DFT results

| Crystal | Theory | Result |
|---|---|---|
| Hf(0001) deposited on NiBr$_{2}$(0001) | r2SCAN+rVV10 | shortest interatomic distance across the interface 2.81 angstrom; interface dipole -0.222 eV |
| Fm-3m Au(111) on I4/mmm Bi2O2Se(103) | r2SCAN+rVV10 | shortest interatomic distance across the interface 2.39 angstrom |
| BaMgF$_{4}$(010) deposited on Cu$_{2}$O(110) | r2SCAN+rVV10 | shortest interatomic distance across the interface 1.93 angstrom; interface dipole -0.365 eV |
| CrB$_{4}$(100) deposited on BiInO$_{3}$(100) | r2SCAN+rVV10 | shortest interatomic distance across the interface 1.95 angstrom; interface dipole -0.10 eV |
| V$_{3}$Si(110) deposited on SrTiO$_{3}$(110) | r2SCAN+rVV10 | shortest interatomic distance across the interface 1.85 angstrom; interface dipole -0.0878 eV |
| Au(110) deposited on As$_{2}$S$_{3}$(010) | r2SCAN+rVV10 | shortest interatomic distance across the interface 2.54 angstrom; interface dipole 0.145 eV |
| CoSi(100) deposited on ZnGa$_{2}$O$_{4}$(100) | r2SCAN+rVV10 | shortest interatomic distance across the interface 1.68 angstrom; interface dipole -1.11 eV |
| Fm-3m Al(100) on I41/amd HfSiO4(110) | r2SCAN+rVV10 | shortest interatomic distance across the interface 1.84 angstrom; interface dipole 0.300 eV |
| Ti$_{3}$Ge(101) deposited on InF$_{3}$(01$\bar{1}$2) | r2SCAN+rVV10 | shortest interatomic distance across the interface 1.89 angstrom; interface dipole -1.74 eV |
| Au(111) deposited on PbBr$_{2}$(100), lattice match 4 | r2SCAN+rVV10 | shortest interatomic distance across the interface 2.76 angstrom; interface dipole -0.156 eV |
| PdHg(101) deposited on Cu$_{2}$CdGeSe$_{4}$(001) | r2SCAN+rVV10 | shortest interatomic distance across the interface 2.61 angstrom; interface dipole 0.301 eV |
| I4/mmm Sr2ZnN2(001) on P-4m2 InGaSb2(001) [zincblende (100)] | r2SCAN+rVV10 | shortest interatomic distance across the interface 1.86 angstrom |